Calculated properties

KTlCd2F4Cl2 [I4mm] (at 1 GPa) was studied in GGA-PBEsol, where its volume equals 20.2 Å³/atom.
MgMnWO6 [P42nm] was studied in r2SCAN+U, where its electron mass (in the ab plane) equals 1.1 m_e and its electron mass (along c) equals 2.0 m_e.
Within r²SCAN, CaMg5Rh6 [Immm] is found to have a width of hyperbolic range of 0.00 eV and a mean interband ε2 from 800 to 2500 nm of 23.
Within r²SCAN, Zr3Pd4Ge4 [Immm] is found to have a states at the Fermi level per eV per atom of its element (Zr 4d) of 0.35, a states at the Fermi level per eV per atom of its element (Pd 4d) of 0.16, a states at the Fermi level per eV per atom of its element (Ge 4s) of 0.013 and a states at the Fermi level per eV per atom of its element (Ge 4p) of 0.15.
An indium self-interstitial (In_i) in roquesite (CuInS2) was studied in r2SCAN with HSE06 band edges, where its unpaired electrons (charge +2) equals 1 and its unpaired electrons (charge +1) equals 0.00.
Within r²SCAN, Ca2RuSbO6 [P2_1/c] (at a temperature of 600 K) is found to have a lattice thermal conductivity (a) of 3.3 W/(m K), a lattice thermal conductivity (b) of 3.4 W/(m K) and a lattice thermal conductivity (c) of 3.1 W/(m K).
K3GdAs2S8 [C2/c] was studied in r2SCAN+rVV10, where its electrons per atom (filled shells, K 3p) equals 6.0, its band centre from the valence band top (filled shells, K 3p) equals -12.86 eV, its electrons per atom (filled shells, Gd 5d) equals 1.8, its electrons per atom (filled shells, Gd 4f) equals 7.1, its band centre from the valence band top (filled shells, Gd 4f) equals -4.33 eV and its electrons per atom (filled shells, As 4s) equals 1.4.
Within r²SCAN, ThRuAsN [P4/nmm] is found to have a mean Bader basin volume (Th) of 19.9 Å³, a mean Bader basin volume (Ru) of 18.0 Å³, a mean Bader basin volume (As) of 20.4 Å³ and a mean Bader basin volume (N) of 13.7 Å³.
HgBeS2 [Pmn2_1] was studied in r²SCAN, where its mean longitudinal polar phonon equals 30 meV.
The (10-14) surface of MgTiN2 [R-3m] (ending in MgTiN2 over MgTiN2, from the bulk band edges) was studied in HSE, where its surface electron affinity equals 3.27 eV.
MgCo2V2O8 [C2/m] was studied in HSE, where its calculated band gap equals 3.66 eV.
Within HSE, CaTiO(PO4) [C2/c] is found to have a sizes of the largest moments within atomic spheres (Ti) of 0.67 μB.